Computed values

r2SCAN+D3(BJ) predicts that TiV3S2Se4Te2 (P3m1) has a unit cell volume (12 atoms) of 251.4 Å³.
r2SCAN+rVV10 gives Aurivillius-phase SrBi2Ta2O9 (Cmc21) a unit cell volume of 760.5 Å³ and a number of formula units Z of 4.
DFT-PBEsol predicts that tetragonal YScRh2Te2 (P-4m2) has a unit cell volume (Z = 1) of 127.4 Å³ and a volume per atom of 21.23 Å³.
PET-MAD-S 1.6 (machine-learned potential) predicts that tetragonal BaLa2N2 (I4/mmm) has a unit cell volume (Z = 2) of 255.4 Å³.
DFT-r2SCAN gives cubic Ba6CeO8 (Fm-3m) a unit cell volume (Z = 4) of 1301 Å³.
r2SCAN+rVV10 predicts that BaPt2In (R-3m) has a unit cell volume (hexagonal axes) of 304.5 Å³ and a number of atoms in the cell of 12.
DFT-r2SCAN predicts that tetragonal ZrCrSi (P4/nmm) has a unit cell volume of 99.48 Å³ and a number of atoms in the cell of 6.
r2SCAN+rVV10 predicts that La6GeSb2 (Amm2) has a unit cell volume (18 atoms) of 575.8 Å³ and a volume per atom of 31.99 Å³.
DFT-PBEsol gives rhombohedral GaSc4N5 (R-3m) a unit cell volume (hexagonal axes) of 325.0 Å³ and a number of formula units Z of 3.
r2SCAN+rVV10 gives monoclinic NbOI2 (C2) a unit cell volume (16 atoms) of 434.0 Å³.
DFT-PBEsol gives tetragonal CsRbI2 (P4/mmm) a unit cell volume of 174.6 Å³ and a number of formula units Z of 1.
rVV10 predicts that hexagonal HfSe2 (P63/mmc) has a unit cell volume of 155.0 Å³ and a number of atoms in the cell of 6.
DFT-PBEsol predicts that tetragonal TiGeO4 (I-4m2) has a unit cell volume of 132.4 Å³, a number of atoms in the cell of 12 and a volume per atom of 11.04 Å³.
DFT-PBEsol predicts that GeTe (Cmcm) has a unit cell volume of 206.8 Å³ and a number of atoms in the cell of 8.
DFT-PBEsol predicts that CdBiGaS4 (C2) has a unit cell volume (Z = 2) of 354.2 Å³.
DFT-r2SCAN predicts that tetragonal EuZnPF (P4/nmm) has a unit cell volume of 140.2 Å³ and a number of formula units Z of 2.
PET-OMat-S (machine-learned potential) predicts that In6Se3S2 (R-3m) has a unit cell volume (hexagonal axes, Z = 3) of 872.4 Å³.
SevenNet-l3i5+D3(BJ) (machine-learned potential) gives orthorhombic OsSe2 (Pnnm) a unit cell volume of 109.6 Å³ and a number of formula units Z of 2.
DFT-r2SCAN gives tetragonal Zr6CoRh (I4/mmm) a unit cell volume of 321.0 Å³ and a number of atoms in the cell of 16.
DFT-r2SCAN predicts that hexagonal MnRhAs (P-62m) has a unit cell volume (Z = 3) of 135.5 Å³.
r2SCAN+U gives rhombohedral Rb3K3PuBr8 (R-3m) a unit cell volume (hexagonal axes, Z = 3) of 1844 Å³.
rMS-RPBEl predicts that tetragonal Ru6ZnSi (P4/mmm) has a unit cell volume of 106.7 Å³ and a number of atoms in the cell of 8.
DFT-r2SCAN predicts that Ba4Nb6O13 (I4mm) has a unit cell volume (46 atoms) of 654.6 Å³.
DFT-r2SCAN gives trigonal RbLiSeF6 (P312) a unit cell volume of 149.0 Å³ and a number of atoms in the cell of 9.
PET-OMat-S (machine-learned potential) gives tetragonal TaTiRu3Co3 (P4mm) a unit cell volume of 105.5 Å³, a number of atoms in the cell of 8 and a volume per atom of 13.19 Å³.
DFT-r2SCAN predicts that monoclinic Rb3K3Cd6As4P2 (C2/m) has a unit cell volume (36 atoms) of 1090 Å³.
DFT-r2SCAN gives hexagonal Ca2MgAu3P3 (P63/mmc) a unit cell volume (Z = 2) of 355.3 Å³.
DFT-PBEsol gives orthorhombic Sn3Ge2C3 (Cmm2) a unit cell volume (Z = 2) of 290.7 Å³ and a volume per atom of 18.17 Å³.
DFT-r2SCAN gives Cs2CuNbTe4 (Fddd) a unit cell volume of 2607 Å³ and a number of formula units Z of 8.
r2SCAN+U gives orthorhombic NiCoIr2O6 (Pmn21) a unit cell volume of 409.6 Å³ and a number of atoms in the cell of 40.
DFT-r2SCAN predicts that Ti3C2Sb2 (R-3m) has a unit cell volume (hexagonal axes) of 344.0 Å³ and a number of atoms in the cell of 21.
PBE+D3(BJ) gives rhombohedral Sc2Te3 (R-3m) a unit cell volume (hexagonal axes, Z = 3) of 426.6 Å³ and a volume per atom of 28.44 Å³.